DFT results

- Cu3 Hf2 Zr3 (space group Immm): DFT-r2SCAN distance to the convex hull 88 meV per atom, E_coh 5.24 eV per atom, density of states at the Fermi level 0.76 per eV per atom, unrenormalised electronic heat capacity coefficient 14.40 mJ/(mol K²), density ρ 9.16 g cm⁻³, spin-orbit-corrected formation energy per atom -0.062 eV per atom
- Bi2 Cu1 Ir1 O8 (space group Cmmm): r2SCAN+U distance to the convex hull 68 meV per atom, density of states at the Fermi level 0.18 per eV per atom, unrenormalised electronic heat capacity coefficient 4.9 mJ/(mol K²), density ρ 8.96 g cm⁻³, spin-orbit-corrected formation energy per atom -0.867 eV per atom
- Cr1 Ru1 Si1 V1 (space group F-43m): DFT-r2SCAN distance to the convex hull 34 meV per atom, E_coh 5.25 eV per atom, density of states at the Fermi level 0.43 per eV per atom, unrenormalised electronic heat capacity coefficient 4.08 mJ/(mol K²), density ρ 7.72 g cm⁻³
- Ta3Ru4 (space group Pnma): DFT-r2SCAN distance to the convex hull 10 meV per atom, E_coh 7.41 eV per atom, density of states at the Fermi level 0.53 per eV per atom, unrenormalised electronic heat capacity coefficient 8.68 mJ/(mol K²), density ρ 14.48 g cm⁻³, spin-orbit-corrected formation energy per atom -0.412 eV per atom
- Cr1 Mn2 N1 Sb1 (space group P4/mmm): DFT-r2SCAN distance to the convex hull 86 meV per atom, E_coh 3.82 eV per atom, density of states at the Fermi level 0.31 per eV per atom, unrenormalised electronic heat capacity coefficient 3.70 mJ/(mol K²), density ρ 6.81 g cm⁻³, spin-orbit-corrected formation energy per atom -0.359 eV per atom
- DyRu2Si2 (space group I4/mmm): DFT-r2SCAN distance to the convex hull 0.0 meV per atom, density of states at the Fermi level 0.42 per eV per atom, unrenormalised electronic heat capacity coefficient 4.90 mJ/(mol K²), density ρ 8.49 g cm⁻³
- Au6InSb (space group I4/mmm): DFT-r2SCAN distance to the convex hull 58 meV per atom, E_coh 3.21 eV per atom, density of states at the Fermi level 0.28 per eV per atom, unrenormalised electronic heat capacity coefficient 5.28 mJ/(mol K²), density ρ 15.23 g cm⁻³, spin-orbit-corrected formation energy per atom -0.020 eV per atom
- PdAg5Au2 (space group Cm): DFT-r2SCAN distance to the convex hull 11 meV per atom, E_coh 3.24 eV per atom, density of states at the Fermi level 0.25 per eV per atom, unrenormalised electronic heat capacity coefficient 4.64 mJ/(mol K²), density ρ 12.68 g cm⁻³, spin-orbit-corrected formation energy per atom -0.078 eV per atom
- Ag1 Al2 Cu5 (space group Pbam): DFT-r2SCAN distance to the convex hull 70 meV per atom, E_coh 3.81 eV per atom, density of states at the Fermi level 0.29 per eV per atom, unrenormalised electronic heat capacity coefficient 5.36 mJ/(mol K²), density ρ 7.74 g cm⁻³
- La6 S2 Sb1 Se3 (space group C2/m): r2SCAN+rVV10 distance to the convex hull 31 meV per atom, E_coh 5.72 eV per atom, density of states at the Fermi level 0.53 per eV per atom, unrenormalised electronic heat capacity coefficient 15.1 mJ/(mol K²), density ρ 6.15 g cm⁻³, spin-orbit-corrected formation energy per atom -2.187 eV per atom
- In1 Nb6 W1 (space group Pm-3): DFT-r2SCAN distance to the convex hull 5 meV per atom, E_coh 6.17 eV per atom, density of states at the Fermi level 0.63 per eV per atom, unrenormalised electronic heat capacity coefficient 12.00 mJ/(mol K²), density ρ 9.81 g cm⁻³, spin-orbit-corrected formation energy per atom -0.052 eV per atom
- SrMg5In2 (space group Immm): DFT-r2SCAN distance to the convex hull 18 meV per atom, E_coh 2.11 eV per atom, density of states at the Fermi level 0.35 per eV per atom, unrenormalised electronic heat capacity coefficient 6.64 mJ/(mol K²), density ρ 3.42 g cm⁻³